Task: estimate the r²SCAN result for Cs$_2$F$_5$OTlZr in I4mm.
Answer: formation energy -3.15 eV/atom

Task: estimate the r²SCAN result for H$_5$Mg$_2$Ni$_2$ in P4/mmm.
Answer: formation energy -0.21 eV/atom

Q: What does r²SCAN0 give for YAB (yttrium aluminum borate) in R32?
A: The formation energy is -3.15 eV/atom.

Task: estimate the r²SCAN result for high-pressure orthorhombic iron tetraphosphide.
Answer: formation energy -0.33 eV/atom

Task: estimate the SevenNet-0 (machine-learned potential) result for ordered Sr$_{0.5}$Ca$_{0.5}$PbO$_3$ in Pmc2$_1$.
Answer: formation energy -1.78 eV/atom

Task: estimate the r²SCAN result for a random alloy of AlN0.933Sb0.067 in P63mc.
Answer: formation energy -1.34 eV/atom

Q: What does r²SCAN give for Cs26B2P6Te7 in P-3?
A: The formation energy is -0.78 eV/atom.

Task: estimate the r²SCAN result for Cu$_2$S$_3$Zn in P6$_3$/mmc (spin polarization neglected).
Answer: formation energy -0.33 eV/atom